First-principles data

## Cs2Mn(AsO4)(CO3) (space group No. 11)
r2SCAN+U results
electron effective mass: 22.00 m0